Computed values

Q: What does GGA-PBE give for SrCl2 [Pnma]?
A: The density is 2.82 g/cm³ and the cohesive energy is 4.02 eV/atom.
Experimentally, SrCl2 (Fm-3m) has a cohesive energy of 295.9 kcal/mol. Experimentally, SrCl2 (fluorite, Fm-3m) has a density of 3.052 g/cm³ (300 K, X-ray density).

Q: What does r²SCAN+D4 give for NbBr3Cl [Cc] (no spin)?
A: The density is 4.36 g/cm³.

Task: estimate the r²SCAN result for Np2CsO7 [P4/nmm].
Answer: density 6.45 g/cm³, energy above competing phases 37 meV/atom and cohesive energy 5.63 eV/atom

Task: estimate the r²SCAN result for Sn5Te4 [P-3m1].
Answer: density 6.46 g/cm³, cohesive energy 2.95 eV/atom and states at Fermi level 0.354 per eV per atom

Task: estimate the r²SCAN result for La2NiAgSn2 [P3m1].
Answer: density 7.44 g/cm³, energy above competing phases 52 meV/atom, cohesive energy 4.28 eV/atom and states at Fermi level 0.41 per eV per atom

Task: estimate the r²SCAN+rVV10 result for AuCuSr2As2 [Pmma].
Answer: density 6.99 g/cm³, energy above competing phases 3 meV/atom and cohesive energy 3.99 eV/atom

Task: estimate the r²SCAN result for NpNaO4 [C2/m].
Answer: density 6.23 g/cm³, energy above competing phases 63 meV/atom and cohesive energy 5.34 eV/atom

Q: What does r²SCAN give for Na2Ca2C3O9 [Amm2]?
A: The density is 2.64 g/cm³, the energy above competing phases is -16 meV/atom and the cohesive energy is 5.66 eV/atom.
When Na2Ca2C3O9 (Amm2) is measured, the density is 2.6 g/cm³ (shortite, microbalance).

Task: estimate the r²SCAN+rVV10 result for Bi2AuCs5 [R-3m].
Answer: density 5.77 g/cm³, energy above competing phases -20 meV/atom and cohesive energy 2.16 eV/atom

Task: estimate the r²SCAN result for Ga5PtNp [P4/mmm].
Answer: density 10.06 g/cm³, energy above competing phases -12 meV/atom, cohesive energy 4.04 eV/atom and states at Fermi level 0.34 per eV per atom

Task: estimate the r²SCAN result for CdAu2Cs2As2 [C2/m].
Answer: density 5.50 g/cm³ and cohesive energy 2.66 eV/atom

Task: estimate the r²SCAN+rVV10 result for Zr2BaSe4 [P21/m].
Answer: density 5.39 g/cm³, energy above competing phases 60 meV/atom, cohesive energy 5.37 eV/atom and states at Fermi level 0.49 per eV per atom

Q: What does GGA-PBEsol give for B1 CsF?
A: The density is 4.772 g/cm³, the mean distance to the nearest neighbour is 2.979 Å, the lattice constant a is 5.957 Å and the mean distance from the F site to its 6 nearest neighbours is 2.979 Å.
In experiments on CsF (Fm-3m), the density is 4.638 g/cm³ and a = 6.01 Å (rock-salt, 298 K).

Q: What does r²SCAN give for RbKFe2S4 [P-4m2]?
A: The density is 3.26 g/cm³, the energy above competing phases is 86 meV/atom and the cohesive energy is 3.81 eV/atom.

Task: estimate the r²SCAN+rVV10 result for Ba3Ag2AuP3 [Cmcm].
Answer: density 6.62 g/cm³, energy above competing phases 3 meV/atom and cohesive energy 3.99 eV/atom

Q: What does r²SCAN+U give for CsAgMnF7 [P21/m]?
A: The density is 4.44 g/cm³ and the energy above competing phases is -13 meV/atom.